Computed values

InZr2ScN (P4/mmm), neutral scandium-on-zirconium antisite defect (Sc_Zr), 30-atom supercell, elemental reference states
functional: r2SCAN meta-GGA
formation energy: -0.6 eV

Cd2SiO4 (Fddd), neutral O vacancy, O-rich
functional: r2SCAN meta-GGA
formation energy: 4.9 eV

Sr2MgGa3Sn4 (C222), neutral Sn vacancy (site 2 of 3), 30-atom cell, from the pure elements
functional: HSE06 hybrid DFT
remark: doubtful: it includes the strain energy of another functional's geometry
formation energy: 0.2 eV

SnTbGe (Cmcm), neutral terbium vacancy (V_Tb), under terbium-rich conditions
functional: r2SCAN meta-GGA
formation energy: 4.3 eV

CrTm3O6 (R-3), neutral oxygen vacancy (V_O), under oxygen-rich conditions
functional: r²SCAN+U
formation energy: 6.6 eV

Bi2Sc3Te (C2/m), neutral tellurium vacancy (V_Te), under tellurium-rich conditions
functional: r²SCAN+rVV10
formation energy: 4.1 eV

Zr8C4O3 (C2/m), neutral zirconium vacancy (V_Zr) (next to 3 C and 2 O), 30-atom supercell, elemental reference states
functional: DFT (PBEsol)
formation energy: 4.0 eV

Al6GaYN8 (P-42m), neutral gallium-on-aluminum antisite defect (Ga_Al) (site 1 of 3), 32-atom supercell, elemental reference states
functional: MACE-MPA-0 (machine-learned potential)
formation energy: 1.7 eV

Na2PtTe2 (Cmc21), neutral Na vacancy (8-fold site), 30-atom cell, from the pure elements
functional: r2SCAN meta-GGA
formation energy: 2.2 eV

SnBi12O20 (I23), neutral tin vacancy (V_Sn), under tin-rich conditions
functional: r2SCAN meta-GGA
formation energy: 6.4 eV

AlPdSrBa (R3m), neutral palladium vacancy (V_Pd), 28-atom supercell, elemental reference states
functional: HSE06 hybrid DFT
remark: doubtful: it includes the strain energy of another functional's geometry
formation energy: 2.4 eV

Sc4CdZnO8 (F-43m), neutral H interstitial, 28-atom cell, from the pure elements
functional: MACE-MPA-0 (machine-learned potential)
formation energy: 0.5 eV

Ca2Ir2Si (C2/c), neutral Si vacancy, Si-rich
functional: r2SCAN meta-GGA
formation energy: 4.4 eV

Sn2Se3 (R-3m), neutral Sn interstitial, 35-atom cell, Sn-rich
functional: HSE06+D3(BJ)
remark: doubtful: it includes the strain energy of another functional's geometry
formation energy: 0.6 eV

ZnY3 (P4/mmm), neutral yttrium vacancy (V_Y) (4-fold site), in the yttrium-rich limit, using a cell of 32 atoms
functional: HSE06 hybrid DFT
remark: doubtful: it includes the strain energy of another functional's geometry
formation energy: 2.2 eV

PtFe8 (I4/mmm), neutral platinum-on-iron antisite defect (Pt_Fe) (next to 13 Fe and 1 Pt), in the iron-rich limit, using a cell of 27 atoms
functional: DFT (PBEsol)
remark: doubtful
formation energy: -0.1 eV